Computed values

| formula | space group | case | functional | remark | result |
|---|---|---|---|---|---|
| monoclinic TaPt2Se5Te | Cm | point defect S_Te, site fraction 1/6 | r²SCAN+D3(BJ) | doubtful: the cells may differ in a second way, such as a distortion that only some of them made, so their differences needn't come from the stated change | N(E) within ~0.4 eV of E_F 0.199 states/eV per atom |
| C6I2N4Se2 | P21/c | at 6 GPa | r2SCAN | - | N(E) within ~0.4 eV of E_F 0.154 states/eV per atom |
| tetragonal Co2Al3RuCu2 | I4mm | - | LDA | - | N(E) within ~0.4 eV of E_F 0.909 states/eV per atom; degree of spin polarisation around E_F -7.57 %; largest atomic spin magnetic moment 0.327 μB |
| Ni2In3 | P-3m1 | Y substituting for In (6-fold site), 16.7% Y | LAK | - | N(E) within ~0.4 eV of E_F 0.402 states/eV per atom |